DFT results

r2SCAN gives hexagonal Mg₁₅Sb [P-6m2] an energy above hull of 49 meV/atom, a cohesive energy of 1.79 eV/atom, a states at Fermi level of 0.35 per eV per atom, an unenhanced Sommerfeld coefficient of 13.3 mJ/(mol K²), a density of 2.23 g/cm³ and a formation energy with spin-orbit coupling of -0.031 eV/atom. r2SCAN predicts that the Au₃Zn crystal has a volume change on forming from the elements of -0.828 %, a heat of formation of -58.0 kJ/mol, an energy above competing phases of -15.6 kJ/mol, a Young's modulus of 88.9 GPa, a bulk modulus of 144 GPa and a shear modulus of 32 GPa. PBEsol+DMFT predicts that tetragonal LaCuSb₂O₇Cl [P4/mmm] has an electronic heat capacity coefficient γ of 22.61 mJ/(mol K²). r2SCAN predicts that monoclinic Gd₃SbO₃ [C2/m] has an isochoric heat capacity (50 K) of 48.3 J/(mol K), an isochoric heat capacity (100 K) of 93.1 J/(mol K), an isochoric heat capacity (200 K) of 136.5 J/(mol K), an isochoric heat capacity (298 K) of 154.0 J/(mol K), an isochoric heat capacity (600 K) of 168.7 J/(mol K) and an isochoric heat capacity (1000 K) of 172.2 J/(mol K).